Computed values

Compound; Space group; Functional; Result
matlockite-type SrFCl; -; PET-OMAD-S (machine-learned potential); "volume of the unit cell 115.3 Å³; number of atoms in the cell 6; volume per atom 19.22 Å³"
La2AgSi; #11; GGA-PBEsol; volume of the conventional unit cell (8 atoms) 210.2 Å³
Ru2MoSi6; #139; GGA-PBEsol; "unit cell volume 234.9 Å³; number of atoms in the cell 18"
CaZn2Sb2; #164; optB86b-vdW; "unit-cell volume 127.1 Å³; number of atoms in the cell 5"
ErFeO3; Pnma; HSEsol; "unit cell volume 214.6 Å³; number of formula units Z 4"
Pb2ZrTiO6; #160; GGA-PBE; "unit-cell volume (hexagonal axes) 416.0 Å³; number of atoms in the cell 30"
SrCaAg2As2; #164; r2SCAN+rVV10; volume of the conventional unit cell (6 atoms) 138.8 Å³
PdCu2AgAu; C2/m; r²SCAN; "unit cell volume (Z = 4) 291.8 Å³; volume per atom 14.59 Å³"
Cd2Pb2SSe3; #156; HSE06; "unit cell volume 260.9 Å³; number of atoms in the cell 8"
Sn5Si3; #215; optB88-vdW; "unit cell volume 240.4 Å³; number of formula units Z 1"
Sc3S4; #65; PET-MAD-S 1.6 (machine-learned potential); "unit-cell volume (14 atoms) 281.2 Å³; volume per atom 20.09 Å³"
La5Si5I3; #12; PET-OMat-S (machine-learned potential); "cell volume V 1532 Å³; number of formula units Z 4; volume per atom 29.47 Å³"
Mo; #229; GGA-PBEsol; unit cell volume (2 atoms) 30.70 Å³
MgY2Se4; #187; GGA-PBE; unit cell volume (Z = 1) 227.8 Å³
cubic BAs; F-43m; r²SCAN; "volume of the unit cell (Z = 4) 109.5 Å³; volume per atom 13.69 Å³"
γ′-Ni3Ga; -; r²SCAN; "cell volume V 44.32 Å³; number of formula units Z 1"
K3Na2PuO6; #12; r²SCAN; unit cell volume (24 atoms) 367.9 Å³
TiCl2; #225; GGA-PBE; "volume of the unit cell 245.1 Å³; number of formula units Z 4"
Au3Cd4; #139; GGA-PBEsol; conventional cell volume (Z = 2) 262.6 Å³
Ruddlesden-Popper Ba2SnO4; -; r²SCAN; "volume of the conventional unit cell 230.3 Å³; number of formula units Z 2; volume per atom 16.45 Å³"
Cd2CoSn; #194; GGA-PBEsol; conventional cell volume (8 atoms) 146.4 Å³
K5Ti2S6; #15; r2SCAN+rVV10; "volume of the unit cell 1564 Å³; number of formula units Z 4"
Y2S2Te; #71; GGA-PBEsol; "conventional cell volume (10 atoms) 291.6 Å³; volume per atom 29.16 Å³"
BaMgCu2; #166; r²SCAN; "unit cell volume (hexagonal axes) 297.8 Å³; number of atoms in the cell 12"
Sb2Se2Te; #166; PBE+D3; unit cell volume (hexagonal axes, 15 atoms) 443.0 Å³
Al6GaSb3As4; #160; r2SCAN+SOC; "volume of the unit cell (hexagonal axes, Z = 3) 1075 Å³; volume per atom 25.60 Å³"
Ru3Sb; #221; SevenNet-l3i5 (machine-learned potential); "unit cell volume 60.84 Å³; number of atoms in the cell 4"
InBPAs; #25; PET-OMAD-S (machine-learned potential); "unit cell volume 74.49 Å³; number of formula units Z 1"
Nb9V; R-3m; r²SCAN; cell volume (hexagonal axes, 30 atoms) 530.7 Å³
Pb4SeS2Te; #47; HSE06; "unit cell volume 235.6 Å³; number of formula units Z 1"
ZrTa3Al2; Fmm2; GGA-PBEsol; "cell volume 422.9 Å³; number of formula units Z 4"
Ba2Ir3O8; #12; r²SCAN; "volume of the unit cell 395.3 Å³; number of atoms in the cell 26; volume per atom 15.20 Å³"